DFT (r2SCAN) gives IrCuGa intermetallic [P-6m2] an unscreened intraband plasma energy of 6.01 eV, an unscreened plasma energy (minimum over polarisation directions) of 5.16 eV, a lowest plasmon energy of 14.47 eV, a −ε_1/ε_2 at 633 nm of 0.47, a solar-weighted absorptance of an optically thick sample of 40 % and a fraction of daylight transmitted by a 10-nm-thick film of 37 %.
DFT (r2SCAN) gives SmAsSe [P4/nmm] an unscreened intraband plasma energy of 4.94 eV, an unscreened plasma energy (minimum over polarisation directions) of 0.60 eV, a lowest plasmon energy of 17.57 eV, a −ε_1/ε_2 at 633 nm of 0.18 and a solar-weighted absorptance of an optically thick sample of 47 %.
DFT (r2SCAN) predicts that Ti2Ni2Sn intermetallic [P42/mnm] has an unscreened intraband plasma energy of 1.95 eV, an unscreened plasma energy (minimum over polarisation directions) of 1.84 eV, a lowest plasmon energy of 16.38 eV, a −ε_1/ε_2 at 633 nm of 0.07, a solar-weighted absorptance of an optically thick sample of 40 % and a fraction of daylight transmitted by a 10-nm-thick film of 18 %.
DFT (r2SCAN) gives the hafnium copper silicide HfCu6Si2 [P4/mmm] an unscreened intraband plasma energy of 5.32 eV, an unscreened plasma energy (minimum over polarisation directions) of 5.03 eV, a lowest plasmon energy of 17.23 eV, a −ε_1/ε_2 at 633 nm of 0.46, a solar-weighted absorptance of an optically thick sample of 35 % and a fraction of daylight transmitted by a 10-nm-thick film of 33 %.
DFT (r2SCAN) gives the calcium copper gold silicide CaCuAuSi2 [I-4m2] an unscreened intraband plasma energy of 5.58 eV, an unscreened plasma energy (minimum over polarisation directions) of 5.35 eV, a lowest plasmon energy of 14.50 eV, a solar-weighted absorptance of an optically thick sample of 45 %, a fraction of daylight transmitted by a 10-nm-thick film of 42 % and a width of the hyperbolic frequency range of 0.00 eV.
DFT (r2SCAN) predicts that In5Sn intermetallic [C2/m] has an unscreened intraband plasma energy of 8.95 eV, an unscreened plasma energy (minimum over polarisation directions) of 8.36 eV, a lowest plasmon energy of 11.62 eV, a −ε_1/ε_2 at 633 nm of 1.4, a solar-weighted absorptance of an optically thick sample of 13 % and a fraction of daylight transmitted by a 10-nm-thick film of 13 %.
DFT (r2SCAN) predicts that the barium silver indium germanide Ba2Ag3In4Ge [P-4m2] has an unscreened intraband plasma energy of 4.09 eV, an unscreened plasma energy (minimum over polarisation directions) of 2.59 eV, a lowest plasmon energy of 10.26 eV, a −ε_1/ε_2 at 633 nm of 0.62, a solar-weighted absorptance of an optically thick sample of 37 % and a fraction of daylight transmitted by a 10-nm-thick film of 35 %.
DFT (r2SCAN) predicts that the scandium titanium carbide ScTiC2 [P63/mmc] has an unscreened intraband plasma energy of 3.92 eV, an unscreened plasma energy (minimum over polarisation directions) of 3.50 eV, a lowest plasmon energy of 1.15 eV, an interband absorption edge of 0.52 eV, an energy width of the transparent range above the plasmon of 0.00 eV and a solar-weighted absorptance of an optically thick sample of 59 %.
DFT (r2SCAN) gives Ba2Pt2In3Sn intermetallic [Cm] an unscreened intraband plasma energy of 3.63 eV, an unscreened plasma energy (minimum over polarisation directions) of 3.11 eV, a lowest plasmon energy of 11.10 eV, a −ε_1/ε_2 at 633 nm of 0.12, a solar-weighted absorptance of an optically thick sample of 45 % and a fraction of daylight transmitted by a 10-nm-thick film of 33 %.
DFT (r2SCAN) predicts that Ca2MgCu3Ga4 intermetallic [P-4m2] has an unscreened intraband plasma energy of 6.34 eV, an unscreened plasma energy (minimum over polarisation directions) of 5.47 eV, a lowest plasmon energy of 13.07 eV, a −ε_1/ε_2 at 633 nm of 1.2, a solar-weighted absorptance of an optically thick sample of 26 % and a fraction of daylight transmitted by a 10-nm-thick film of 39 %.
DFT (r2SCAN) predicts that Sc5Rh6Sn intermetallic [Cmmm] has an unscreened intraband plasma energy of 3.54 eV, an unscreened plasma energy (minimum over polarisation directions) of 3.00 eV, a lowest plasmon energy of 11.69 eV, a −ε_1/ε_2 at 633 nm of 0.16, a solar-weighted absorptance of an optically thick sample of 46 % and a fraction of daylight transmitted by a 10-nm-thick film of 39 %.
DFT (r2SCAN) predicts that AuZn2 intermetallic [Cmcm] has an unscreened intraband plasma energy of 8.41 eV, an unscreened plasma energy (minimum over polarisation directions) of 7.93 eV, a lowest plasmon energy of 12.50 eV, a −ε_1/ε_2 at 633 nm of 0.70, a solar-weighted absorptance of an optically thick sample of 23 % and a fraction of daylight transmitted by a 10-nm-thick film of 23 %.